Compound; Symmetry; Method; Result
Tb4Mg3Co2; P2/m, monoclinic; r²SCAN; largest sphere-integrated spin magnetic moment (4f moments omitted) 1.23 Bohr magnetons
TbFe6Ge6; Cmcm, orthorhombic; r²SCAN; "largest sphere-integrated spin magnetic moment (4f moments omitted) 2.56 Bohr magnetons; altermagnetic stabilisation energy, min E_other − min EAM -74 meV per magnetic atom"